Computed values

When Cu2InGaTe4 [I-42m] (at 300 K) is calculated with r2SCAN+rVV10, the cubic force at classical thermal amplitudes (% of harmonic) is 21, the percent of heat-carrying phonon scattering due to four-phonon processes is 17 and the coherences' conductivity κC as a percentage of total lattice thermal conductivity is 1.
We ran r2SCAN on tetragonal LiYbF4 (T/K = 300) and found that its cubic force at classical thermal amplitudes (% of harmonic) is 19, its percent of heat-carrying phonon scattering due to four-phonon processes is 6 and its coherences' conductivity κC as a percentage of total lattice thermal conductivity is 8.